Crystal	Symmetry	Functional	Result
hexagonal ZnSe	-	r²SCAN	cell volume (Z = 2) 91.11 Å³
MoO<sub>2</sub>Br<sub>2</sub>	Cc, No. 9	r²SCAN+D4	cell volume 454.0 Å³; number of atoms in the cell 20
LiZn<sub>3</sub>	P6<sub>3</sub>/mmc, No. 194	PET-OMat-S (machine-learned potential)	cell volume (8 atoms) 115.0 Å³
MgGeO<sub>3</sub> ilmenite	-	rigid-ion Morse (force field)	cell volume (hexagonal axes) 297.8 Å³; number of atoms in the cell 30
Ge<sub>3</sub>WN<sub>4</sub>	P-1, No. 2	r²SCAN	cell volume (64 atoms) 849.3 Å³; volume per atom 13.27 Å³
FrFeF6	R-3	r²SCAN	cell volume (hexagonal axes, 24 atoms) 417.6 Å³
Zr<sub>5</sub>Ga	Cmmm, No. 65	PBEsol	cell volume (12 atoms) 248.5 Å³
ordered NbW<sub>0.2</sub>Mo<sub>0.8</sub>	P4/mmm, No. 123	r²SCAN	cell volume 167.1 Å³; number of atoms in the cell 10; volume per atom 16.71 Å³
NbV<sub>7</sub>Ru<sub>4</sub>	Cm, No. 8	r²SCAN	cell volume (24 atoms) 327.4 Å³; volume per atom 13.64 Å³
CaSc<sub>3</sub>SbTe<sub>4</sub>	P2<sub>1</sub>/m, No. 11	r²SCAN	cell volume 548.5 Å³; number of atoms in the cell 18
TaMoSe<sub>4</sub>	P-6m2, No. 187	r²SCAN+rVV10	cell volume 129.4 Å³; number of formula units Z 1; volume per atom 21.57 Å³
Hf<sub>3</sub>Pd	Pm-3n, No. 223	r²SCAN+rVV10	cell volume (Z = 2) 155.9 Å³
Ge<sub>32</sub>Se<sub>31</sub>S	Pm-3m, No. 221	r²SCAN	cell volume 1415 Å³; number of formula units Z 1
FeCo<sub>3</sub>B<sub>4</sub>	Pm, No. 6	PET-OMat-S (machine-learned potential)	cell volume 62.38 Å³; number of formula units Z 1
Au5CuSn6	P-31m	r²SCAN	cell volume (12 atoms) 266.9 Å³; volume per atom 22.24 Å³
(N<sub>2</sub>)(S<sub>8</sub>)<sub>2</sub>(AsNS<sub>2</sub>Cl<sub>2</sub>)(S<sub>2</sub>Cl<sub>2</sub>)	P1, No. 1	r²SCAN+D4	cell volume (28 atoms) 771.4 Å³
Mg<sub>3</sub>CdZn<sub>2</sub>S<sub>6</sub>	Cm, No. 8	PBEsol	cell volume (24 atoms) 522.3 Å³
Mn2B	I4/mcm	MS0	cell volume (12 atoms) 101.1 Å³
Ti<sub>5</sub>HfCN<sub>5</sub>	P3m1, No. 156	PET-OMAD-S (machine-learned potential)	cell volume 117.0 Å³; number of atoms in the cell 12
C<sub>2</sub>H<sub>12</sub>F<sub>6</sub>N<sub>6</sub>Ti	C2/m, No. 12	r²SCAN+rVV10	cell volume 503.4 Å³; number of atoms in the cell 54
CsKPdBr<sub>4</sub>	Pmmm, No. 47	LDA	cell volume (7 atoms) 237.6 Å³
CuSe	Pmmn, No. 59	rVV10	cell volume 76.38 Å³; number of formula units Z 2; volume per atom 19.10 Å³
TiSnO<sub>4</sub>	Pc, No. 7	r²SCAN	cell volume 675.0 Å³; number of formula units Z 10
YS<sub>2</sub>	P4<sub>2</sub>/mnm, No. 136	BLYP	cell volume (6 atoms) 173.6 Å³